DFT results

BaCuFeF7 in #5 / r2SCAN+U / m_e* 36.00 m_0
NaAuIn3Pb in #51 / DFT (r2SCAN) / D_calc 8.21 g cm⁻³ / formation energy ΔE_cp relative to the most competing phases 81 meV per atom / E_coh per atom 2.61 eV/atom / density of states at the Fermi energy 0.39 per eV per atom
Sc2Zn3In3 in #47 / DFT (r2SCAN) / elastic modulus c11 130 GPa / elastic modulus c12 48.9 GPa / elastic modulus c13 50.0 GPa / elastic modulus c22 132 GPa / elastic modulus c23 52.7 GPa / elastic modulus c33 129 GPa
C6H2B2Cl2Se4 in #2, 2 GPa / r2SCAN+D3(BJ) (remark: doubtful) / m_h* (harmonic average over directions) 1.970 m_0
SmPt3S4 in #223 / DFT (r2SCAN) / mean atomic volume 18.6 Å3/atom
ScCoNi2C in #123 / DFT (r2SCAN) / electric field gradient V_zz at C -0.30 ×10²¹ V/m² / η of the EFG at C 0.00
SrMgO4 in C2 / hybrid DFT (HSE06) / E_form -1.72 eV/atom
Cd2NiO3 in P-3m1 / HSE03 / net magnetic moment μ 0.33 μ_B/atom
K2SBr2Cl4 in #87 / r2SCAN+rVV10 / distance to the convex hull 17 meV per atom / E_coh per atom 2.59 eV/atom / D_calc 2.88 g cm⁻³
Cs2SeI4 in #139 / hybrid DFT (HSE06) / E_form -1.05 eV/atom
K3AuSn4 in #59, (100) face, outermost layer Sn, subsurface K3AuSn2, from the bulk band edges / DFT (r2SCAN) / CBM depth below vacuum 3.12 eV
Au2SiSb in #166 / DFT (r2SCAN) / N(E_F) 0.37 per eV per atom
Sc4CoNi2Rh in #166 / DFT (r2SCAN) / unscreened intraband plasma energy 4.61 eV / lowest plasmon energy 13.21 eV / localised surface plasmon Q factor (−ε_1/ε_2) for 633 nm light 0.14 / α_s (opaque sample) 44 % / fraction of daylight transmitted by a 10-nm-thick film 41 % / width of the hyperbolic frequency range 0.00 eV
Ta3B in #59 / DFT (r2SCAN) / E_form -0.45 eV/atom
Co2NiGa in #123 / PBEsol+DMFT / long-time d-shell moment in the paramagnet (maximum over sites) 0.977 μ_B / largest instantaneous d-electron local moment 1.633 μ_B / quasiparticle mass enhancement factor m*/m_b 2.608
NbFeB2 in #62, j: 0.4, double counting: fixed, bands: pbesol, kelvin: 600 / PBEsol+DMFT at 600 K with J = 0.4 eV and a fixed double counting, paramagnetic / calculated paramagnetic-phase band gap from dynamical mean-field theory 0.0 eV / DMFT mass enhancement 1.54 / DMFT electronic specific heat coefficient per formula unit 13.9 mJ/(mol K²) / largest long-lived local moment along one axis in paramagnetic DMFT 0.45 μ_B / maximum instantaneous local moment along a single axis (DMFT) 1.67 μ_B